Formula, Symmetry, System, Functional, Remark, Result
Al4CdP4Se, R3m, -, r2SCANh, -, volume 21.8 Å³/atom
kesterite Ag2S4SiZn, -, -, SevenNet-0 (machine-learned potential), without LO-TO splitting, top optical phonon 437 cm-1
O4SeSiTb2, Pbcm, calculated at 300 K, r²SCAN, -, cubic forces at classical thermal displacements percent of harmonic 14; four phonon percent of heat carrying phonons scattering 4; tunnelling percent of conductivity 9
MgSn2O3, Pnma, at 300 K, r²SCAN, -, median free path (heat carriers) 24 nm; median speed (heat carriers) 2.1 km/s; median lifetime (heat carriers) 10 ps
CoCuF6, C2/m, -, r2SCAN+U+rVV10, -, bulk over shear modulus 1.58; longitudinal sound speed 5.07 km/s; transverse sound speed 2.97 km/s; mean sound speed 3.29 km/s; Debye temperature 438 K; minimum lattice thermal conductivity 1.2 W/(m K)
Cu4In2Ti3, P-3m1, -, r²SCAN, -, "electrons per atom (filled shells, Ti 3d) 3.0; band centre from the Fermi level (filled shells, Ti 3d) -1.83 eV; electrons per atom (filled shells, Cu 3d) 9.7; band centre from the Fermi level (filled shells, Cu 3d) -3.62 eV; electrons per atom (filled shells, In 5s) 1.2; band centre from the Fermi level (filled shells, In 5s) -6.80 eV"
AgAl2Au2Sc, P-3m1, -, r²SCAN, -, resistivity times mean free path along worst axis 12.0 ×10⁻¹⁶ Ω m²
CaFeNi2O12P3, Imma, calculated at 600 K, r2SCAN+U, -, cubic forces at classical thermal displacements percent of harmonic 19; four phonon percent of heat carrying phonons scattering 20; tunnelling percent of conductivity 32
CaMgO7Si2Sr, P21, -, r²SCAN, -, mean Bader charge (Sr) 1.67 e; mean Bader charge (Ca) 1.66 e; mean Bader charge (Mg) 1.75 e; mean Bader charge (Si) 3.30 e; mean Bader charge (O) -1.67 e
Ga2InY2, P4/mbm, -, r²SCAN, -, field gradient Vzz (Y) -6.09 ×10²¹ V/m²; field gradient's asymmetry (Y) 0.64; field gradient Vzz (In) -4.58 ×10²¹ V/m²; field gradient's asymmetry (In) 0.00; quadrupole coupling size (In) 85.6 MHz; highest NQR line (In) 14.3 MHz
pyrochlore Lu2O7Ti2, -, -, r²SCAN, -, shear modulus 112 GPa; Young's modulus 284 GPa
HO2Rh, Pmn21, calculated at 300 K, r²SCAN, -, frequency below which heat is carried (50%) 132 cm-1; frequency below which heat is carried (90%) 215 cm-1
Ba3W2O9 (11-23) (R-3c) on K2Se (110) (Fm-3m), -, -, r2SCAN+rVV10 with HSE06 band edges, -, valence offset (film less substrate) -2.27 eV; conduction offset (film less substrate) -0.30 eV
As6O24SrZr4, R-3, -, r²SCAN, -, elastic constant (C15) -1.5 GPa
Co(O2)F2, P2/c, -, r2SCAN+U+rVV10, -, mean electron mass 15.00 m_e
NiAs-type RhTe, -, -, "r2SCAN, from the optical spectrum", -, plasma energy of the free electrons 5.81 eV